{"formula": "CNNb2", "sg": "No. 59", "xc": "PET-MAD-S 1.6 (machine-learned potential)", "unit cell volume [Å³]": 89.23, "number of formula units Z": 2, "volume per atom [Å³]": 11.15}
{"formula": "BiS3Sb2ScTe3", "sg": "No. 6", "xc": "r²SCAN+D3(BJ)", "unit cell volume [Å³]": 287.3, "number of formula units Z": 1}
{"formula": "zinc-blende GaSb", "sg": "No. 216", "xc": "PET-OMat-S (machine-learned potential)", "unit cell volume [Å³]": 240.2, "number of atoms in the cell": 8}
{"formula": "cerussite (CO3Pb)", "sg": "No. 62", "xc": "PBE0", "unit cell volume [Å³]": 274.4, "number of formula units Z": 4, "volume per atom [Å³]": 13.72}
{"formula": "PoSe3", "sg": "No. 229", "xc": "r2SCAN", "unit cell volume [Å³]": 207.5, "number of atoms in the cell": 8}
{"formula": "AlTi", "sg": "No. 187", "xc": "PBE", "unit cell volume [Å³]": 33.42, "number of atoms in the cell": 2}
{"formula": "Mg2HgS3", "sg": "Fdd2", "xc": "r2SCAN", "unit cell volume [Å³]": 2274, "number of formula units Z": 16, "volume per atom [Å³]": 23.69}
{"formula": "O4SiZn2", "sg": "No. 55", "xc": "SevenNet-0 (machine-learned potential)", "unit cell volume [Å³]": 133.2, "number of formula units Z": 2}